Formula & Space group & Functional & Result \\
\hline
C8H5N4NaO4 & P-1 & r²SCAN+rVV10 & elastic stiffness C44 16.3 GPa; elastic stiffness C55 8.8 GPa; elastic stiffness C66 5.5 GPa; elastic stiffness C14 -2.7 GPa; elastic stiffness C15 -2.7 GPa; elastic stiffness C16 1.4 GPa \\
Cd$_4$MgSe$_5$ & I-4 & r²SCAN+rVV10 and r²SCAN & elastic stiffness C16 6.7 GPa \\
C$_{15}$H$_{10}$ClNO$_2$ & P-1 & r²SCAN+rVV10 & elastic stiffness C45 0.0 GPa; elastic stiffness C46 0.0 GPa; elastic stiffness C56 0.2 GPa \\
Mn (manganese) & P4$_1$32 & DFT (r2SCAN) & elastic stiffness C11 150 GPa; elastic stiffness C12 28.4 GPa; elastic stiffness C44 78.7 GPa \\
Co$_5$NiSe$_8$ & F-43m & DFT (r2SCAN) & elastic stiffness C11 141 GPa; elastic stiffness C12 64.7 GPa; elastic stiffness C44 47.3 GPa \\
Al$_2$PdSc & Cmcm & DFT (r2SCAN) & elastic stiffness C44 69.1 GPa; elastic stiffness C55 95.6 GPa; elastic stiffness C66 47.9 GPa \\
Ag$_3$Tb$_2$RbTe$_5$ & Cmcm & r²SCAN+rVV10 & elastic stiffness C11 75.0 GPa; elastic stiffness C12 32.0 GPa; elastic stiffness C13 17.4 GPa; elastic stiffness C22 53.3 GPa; elastic stiffness C23 19.3 GPa; elastic stiffness C33 72.7 GPa \\
AuCuLa$_2$ & Pmc2$_1$ & DFT (r2SCAN) & elastic stiffness C44 9.9 GPa; elastic stiffness C55 20.4 GPa; elastic stiffness C66 20.4 GPa \\
CaYV2O6 & P21 & r²SCAN+U & elastic stiffness C46 -2.3 GPa \\
ZnLa$_2$O$_4$ & Pnma & DFT (r2SCAN) & elastic stiffness C11 171 GPa; elastic stiffness C12 78.3 GPa; elastic stiffness C13 66.7 GPa; elastic stiffness C22 179 GPa; elastic stiffness C23 57.8 GPa; elastic stiffness C33 116 GPa \\
AlGaAg$_2$S$_4$ & I-4 & DFT (r2SCAN) & elastic stiffness C11 91.2 GPa; elastic stiffness C12 60.8 GPa; elastic stiffness C13 60.7 GPa; elastic stiffness C33 81.0 GPa; elastic stiffness C44 23.7 GPa; elastic stiffness C66 32.4 GPa \\
Mo$_5$WV$_6$ & Immm & DFT (r2SCAN) & elastic stiffness C11 323 GPa; elastic stiffness C12 163 GPa; elastic stiffness C13 236 GPa; elastic stiffness C22 391 GPa; elastic stiffness C23 163 GPa; elastic stiffness C33 325 GPa \\